| crystal | symmetry | system | theory | harmonic heat capacity at 298 K by a learned potential [J/(mol K)] |
|---|---|---|---|---|
| Li2CdSiS4 | I-4 | - | a learned potential, harmonic, at constant volume, on a structure that the potential relaxed and DFT didn't | 168.0 |
| ZnGa₄ | P4/mcc | - | a learned potential, harmonic, at constant volume, on a structure that the potential relaxed and DFT didn't | 122.0 |
| Sr₃CdZn₅O₉ | Cc | - | a learned potential, harmonic, at constant volume, on a structure that the potential relaxed and DFT didn't | 371 |
| CsIrCl₆ | R3̄ | element: Cs | a learned potential, harmonic, at constant volume, on a structure that the potential relaxed and DFT didn't | 185.6 |
| pyrochlore Y2Ge2O7 | Fd-3m | - | a learned potential, harmonic, at constant volume, on a structure that the potential relaxed and DFT didn't | 199 |
| KCoTe₂ | P3̄m1 | element: Te | a learned potential, harmonic, at constant volume, on a structure that the potential relaxed and DFT didn't | 95.6 |
| Na₂AgVSe₄ | I4̄2m | element: Na | a learned potential, harmonic, at constant volume, on a structure that the potential relaxed and DFT didn't | 189.6 |
| Pb2SnF6 | P2/c | - | a learned potential, harmonic, at constant volume, on a structure that the potential relaxed and DFT didn't | 208.8 |
| MgBH5 | P61 | - | a learned potential, harmonic, at constant volume, on a structure that the potential relaxed and DFT didn't | 74.2 |
| TaH | Cccm | element: H | a learned potential, harmonic, at constant volume, on a structure that the potential relaxed and DFT didn't | 25.6 |
| Li₄CaZnFe₄O₁₀ | P1 | - | PET-OMat, harmonic, at constant volume, on a structure that the potential relaxed and DFT didn't | 386 |
| YTiNbO₆ | P2₁/c | - | a learned potential, harmonic, at constant volume, on a structure that the potential relaxed and DFT didn't | 167.4 |
| KTaTe₂ | P6̄m2 | element: Te | a learned potential, harmonic, at constant volume, on a structure that the potential relaxed and DFT didn't | 96.0 |
| KPb₂SbTe₄ | C2/m | - | a learned potential, harmonic, at constant volume, on a structure that the potential relaxed and DFT didn't | 196.8 |
| WMoO6 | Pc | - | a learned potential, harmonic, at constant volume, on a structure that the potential relaxed and DFT didn't | 143.2 |
| Tl₈Co₃Cl₁₄ | C2 | - | a learned potential, harmonic, at constant volume, on a structure that the potential relaxed and DFT didn't | 600 |